We ran r2SCAN on Mg<sub>3</sub>Ag<sub>4</sub>Ge (No. 139) and found that its principal component of the electric field gradient at the silver site is 1.62 ×10²¹ V/m², its asymmetry parameter of the electric field gradient at Ag is 0.54, its principal component of the electric field gradient at the germanium site is 6.15 ×10²¹ V/m², its asymmetry parameter of the electric field gradient at Ge is 0.00, its Ge quadrupolar coupling magnitude is 29.2 MHz and its highest ν<sub>NQR</sub>(Ge) is 4.86 MHz.